Calculated properties

r2SCAN + SOC predicts that electrons in MgAl2O4 spinel [Fd-3m] has an absolute Seebeck coefficient S(T = 300 K) at doping level N = 1e+18 cm⁻³ of -374 μV/K, an absolute Seebeck coefficient S(T = 300 K) at doping level N = 1e+19 cm⁻³ of -186 μV/K and an absolute Seebeck coefficient S(T = 300 K) at doping level N = 1e+20 cm⁻³ of -55 μV/K.

r2SCAN + SOC predicts that conduction-band electrons in Y3AsO7 [Cmcm] has an absolute Seebeck coefficient S(T = 300 K) at doping level N = 1e+18 cm⁻³ of -452 μV/K, an absolute Seebeck coefficient S(T = 300 K) at doping level N = 1e+19 cm⁻³ of -259 μV/K, an absolute Seebeck coefficient S(T = 300 K) at doping level N = 1e+20 cm⁻³ of -97 μV/K and an absolute Seebeck coefficient S(T = 300 K) at doping level N = 1e+21 cm⁻³ of -28 μV/K.